Calculated properties

Within DFT (LDA), ZnAuAlO4 (R3m) is found to have a cell volume (hexagonal axes) of 232.0 Å³, a number of atoms in the cell of 21 and a volume per atom of 11.05 Å³.